| Crystal | Space group | Method | Result |
|---|---|---|---|
| AuSbTe | P3m1, No. 156 | r²SCAN+rVV10 | energy above hull 35 meV/atom; cohesive energy 3.12 eV/atom; states at Fermi level 0.37 per eV per atom; unenhanced Sommerfeld coefficient 2.64 mJ/(mol K²); density 9.79 g/cm³; formation energy with spin-orbit coupling -0.083 eV/atom |
| Ti2MoRh9 | P4/mmm, No. 123 | DFT (r2SCAN) | energy above hull 0.0 meV/atom; cohesive energy 5.87 eV/atom; states at Fermi level 0.55 per eV per atom; unenhanced Sommerfeld coefficient 15.5 mJ/(mol K²); density 11.07 g/cm³ |
| CoNiZn2 | I4/mmm, No. 139 | DFT (r2SCAN) | energy above hull 60 meV/atom; cohesive energy 3.19 eV/atom; states at Fermi level 0.39 per eV per atom; unenhanced Sommerfeld coefficient 3.64 mJ/(mol K²); density 8.65 g/cm³ |
| Sr2AgGeSi2 | Fmmm | DFT (r2SCAN) | energy above hull 1 meV/atom; cohesive energy 3.83 eV/atom; states at Fermi level 0.12 per eV per atom; unenhanced Sommerfeld coefficient 1.74 mJ/(mol K²); density 4.68 g/cm³ |
| CeNdOsI | R3m | r²SCAN+rVV10 | energy above hull 57 meV/atom; states at Fermi level 0.67 per eV per atom; unenhanced Sommerfeld coefficient 6.32 mJ/(mol K²); density 8.60 g/cm³; net moment without the 4f moments of Nd 0.24 μB per formula unit |
| Ca3Si2N2 | P21/m | DFT (r2SCAN) | energy above hull 87 meV/atom; cohesive energy 4.57 eV/atom; states at Fermi level 0.14 per eV per atom; unenhanced Sommerfeld coefficient 2.24 mJ/(mol K²); density 2.62 g/cm³ |
| Rh2IrSe6 | C2/m, No. 12 | DFT (r2SCAN) | energy above hull 13 meV/atom; cohesive energy 4.16 eV/atom; states at Fermi level 0.20 per eV per atom; unenhanced Sommerfeld coefficient 4.23 mJ/(mol K²); density 8.33 g/cm³; formation energy with spin-orbit coupling -0.468 eV/atom |
| Cu2HfIn | Fm-3m, No. 225 | DFT (r2SCAN) | energy above hull 0.0 meV/atom; cohesive energy 4.35 eV/atom; states at Fermi level 0.30 per eV per atom; unenhanced Sommerfeld coefficient 2.84 mJ/(mol K²); density 10.91 g/cm³; formation energy with spin-orbit coupling -0.211 eV/atom |
| Y3Zr3NbN8 | R-3m, No. 166 | DFT (r2SCAN) | energy above hull 54 meV/atom; cohesive energy 6.73 eV/atom; states at Fermi level 0.17 per eV per atom; unenhanced Sommerfeld coefficient 6.0 mJ/(mol K²); density 6.10 g/cm³ |
| AuBrF | Imma, No. 74 | r²SCAN+rVV10 | energy above hull 71 meV/atom; cohesive energy 2.61 eV/atom; states at Fermi level 0.18 per eV per atom; unenhanced Sommerfeld coefficient 1.29 mJ/(mol K²); density 6.86 g/cm³; formation energy with spin-orbit coupling -0.543 eV/atom |
| TbMg2 | P63/mmc, No. 194 | DFT (r2SCAN) | energy above hull 5 meV/atom; states at Fermi level 0.97 per eV per atom; unenhanced Sommerfeld coefficient 6.84 mJ/(mol K²); density 4.42 g/cm³ |
| Pu6VO12 | R-3 | DFT (r2SCAN) | energy above hull 46 meV/atom; cohesive energy 6.46 eV/atom; states at Fermi level 0.85 per eV per atom; unenhanced Sommerfeld coefficient 38.2 mJ/(mol K²); density 10.53 g/cm³; formation energy with spin-orbit coupling -3.403 eV/atom |
| MgCuGa2 | Cmcm, No. 63 | DFT (r2SCAN) | energy above hull 0.0 meV/atom; cohesive energy 3.01 eV/atom; states at Fermi level 0.19 per eV per atom; unenhanced Sommerfeld coefficient 1.80 mJ/(mol K²); density 5.93 g/cm³ |
| Nb2VSb | P42/mmc, No. 131 | DFT (r2SCAN) | energy above hull 62 meV/atom; cohesive energy 5.29 eV/atom; states at Fermi level 0.45 per eV per atom; unenhanced Sommerfeld coefficient 4.20 mJ/(mol K²); density 8.51 g/cm³; formation energy with spin-orbit coupling -0.272 eV/atom |
| ScMg2Cu9 | R-3m, No. 166 | DFT (r2SCAN) | energy above hull 11 meV/atom; cohesive energy 3.68 eV/atom; states at Fermi level 0.45 per eV per atom; unenhanced Sommerfeld coefficient 12.7 mJ/(mol K²); density 6.67 g/cm³ |
| Co2NiAl9 | Immm | DFT (r2SCAN) | energy above hull 16 meV/atom; cohesive energy 4.24 eV/atom; states at Fermi level 0.29 per eV per atom; unenhanced Sommerfeld coefficient 8.2 mJ/(mol K²); density 4.07 g/cm³ |
| Y5GeBi4 | I4/m, No. 87 | r²SCAN+rVV10 | energy above hull 51 meV/atom; cohesive energy 4.66 eV/atom; states at Fermi level 0.26 per eV per atom; unenhanced Sommerfeld coefficient 6.2 mJ/(mol K²); density 7.51 g/cm³; formation energy with spin-orbit coupling -1.063 eV/atom |
| MgScHfS4 | Imma, No. 74 | DFT (r2SCAN) | energy above hull 39 meV/atom; cohesive energy 5.28 eV/atom; states at Fermi level 0.37 per eV per atom; unenhanced Sommerfeld coefficient 6.09 mJ/(mol K²); density 4.17 g/cm³; formation energy with spin-orbit coupling -1.863 eV/atom |
| EuCu2 | Imma | DFT (r2SCAN) | energy above hull 2 meV/atom; cohesive energy 3.43 eV/atom; states at Fermi level 0.52 per eV per atom; unenhanced Sommerfeld coefficient 3.69 mJ/(mol K²); density 8.10 g/cm³ |
| Nb4AuC2Sb | P-6m2, No. 187 | DFT (r2SCAN) | energy above hull 52 meV/atom; cohesive energy 6.33 eV/atom; states at Fermi level 0.35 per eV per atom; unenhanced Sommerfeld coefficient 6.56 mJ/(mol K²); density 9.59 g/cm³; formation energy with spin-orbit coupling -0.466 eV/atom |
| Y3Au7Ga4 | C2/m, No. 12 | DFT (r2SCAN) | energy above hull 14 meV/atom; cohesive energy 4.08 eV/atom; states at Fermi level 0.42 per eV per atom; unenhanced Sommerfeld coefficient 13.9 mJ/(mol K²); density 11.76 g/cm³; formation energy with spin-orbit coupling -0.704 eV/atom |
| Y3Fe4Si4 | I-43m | DFT (r2SCAN) | energy above hull 118 meV/atom; cohesive energy 4.99 eV/atom; states at Fermi level 0.70 per eV per atom; unenhanced Sommerfeld coefficient 18.0 mJ/(mol K²); density 5.33 g/cm³ |
| Ca2Mg3Ir2 | C2/m, No. 12 | DFT (r2SCAN) | energy above hull 34 meV/atom; cohesive energy 3.73 eV/atom; states at Fermi level 0.40 per eV per atom; unenhanced Sommerfeld coefficient 6.58 mJ/(mol K²); density 5.92 g/cm³; formation energy with spin-orbit coupling -0.348 eV/atom |
| Ca2RhB10 | Pbam, No. 55 | DFT (r2SCAN) | energy above hull 61 meV/atom; cohesive energy 5.96 eV/atom; states at Fermi level 0.18 per eV per atom; unenhanced Sommerfeld coefficient 5.5 mJ/(mol K²); density 3.56 g/cm³ |